First-principles data

At the GGA-PBEsol level, KLuS₂ (space group R3̄m, No. 166) shows a third-law entropy at 298.15 K of 132.36 J/(mol K). In the lab, CrSi2 (P6222) shows a standard entropy of 13.96 cal/(mol K) (298 K). According to PET-OMAD-S (machine-learned potential), hexagonal CrSi₂ has a third-law entropy at 298.15 K of 53.73 J/(mol K).